DFT results

Calculations on ScSbTe (space group P4/nmm) with r2SCAN, intrinsic part, bands filled at 300 K (remark: two meshes differ by 23) yield a spin Hall conductivity in r2SCAN with the spin along its own flow of 21 ħ/e S/cm.